DFT results

formula; space group; case; method; remark; result
Zn2Al2S5 (zinc aluminum sulfide); P21, #4; temperature: 600 K; r2SCAN; -; "median MFP of heat-carrying phonons 92 nm; median vg of heat-carrying phonons 2.8 km s⁻¹; κ-weighted median phonon relaxation time 26 ps"
POF; P21, #4; -; r²SCAN and r²SCAN+rVV10; signs depend on the cell's orientation; "Pockels tensor component r32 -5.11 pm/V; Pockels tensor component r43 -3.80 pm/V; Pockels tensor component r22 -3.59 pm/V; Pockels tensor component r52 2.18 pm/V; Pockels tensor component r63 1.53 pm/V; Pockels tensor component r41 1.23 pm/V"
intermetallic ScCu5Sn2; P4/mmm, #123; -; HSE06; -; computed band-gap energy 0.00 eV
iron(II) dihydrogen diphosphate (FeH2P2O7); C2/c, #15; -; r²SCAN+U; -; "average on-site force constant of Fe 161 N/m; average on-site force constant of H 191 N/m; average on-site force constant of P 1050 N/m; average on-site force constant of O 408 N/m"
WNi2RhPt; P21/m; -; r2SCAN; -; "Drude plasma frequency 2.46 eV; square root of the mean-square Fermi velocity 2.09 ×10⁵ m/s; ρ0 × λ 18.6 ×10⁻¹⁶ Ω m²; ħω_p,min 1.87 eV; Drude plasma energy (maximum over directions) 2.93 eV; resistivity–mean free path product along the best axis 13.8 ×10⁻¹⁶ Ω m²"
MgCdTe2 (magnesium cadmium telluride); Pmn21, #31; (110) face, terminated by MgCdTe2 over MgCdTe2; r²SCAN+rVV10; -; E_surf 0.38 J/m²
AlRh; I41/amd; -; HISS; -; "electronic density of states near the Fermi level (within about 0.2 eV) 0.641 states/eV per atom; mean Fermi velocity ⟨vF⟩ 5.160 10⁵ m/s"
BaTiO3/PbTiO3 heterojunction grown on LaAl0.75In0.25O3(001); -; -; a dielectric-dependent hybrid+SOC; this method failed a lab check: barrier for electrons; electron barrier from BaTiO3 into PbTiO3 0.064 eV